HSE06 run on full-Heusler NbFe2Al (Fm-3m), -2% biaxial strain in the (110) plane finished: computed band gap = 0.9 eV
r²SCAN+rVV10 run on Sn₂GaTbO₇ (P2₁/c, #14) finished: density = 6.64 g/cm³, energy above competing phases = 153 meV/atom